Computed values

* CsI3Si (space group #160): DFT-PBE ΔHf -0.72 eV atom⁻¹
* HLaO2 (space group #198): a learned potential, quasi-harmonic to first order, on a structure that the potential relaxed and DFT didn't αL (directional avg., 300 K, ML potential) 5.1 ppm/K, average linear CTE (300–1000 K, MLIP) 6.8 ppm/K, average Grüneisen parameter at room temperature from a machine-learning potential 0.75, thermal pressure coefficient at room temperature from a machine-learning potential 1.61 MPa/K, lattice thermal expansion coefficient (1/a)(da/dT) at room temperature with an ML potential 5.1 ppm/K, αb (300 K, MLIP) 5.1 ppm/K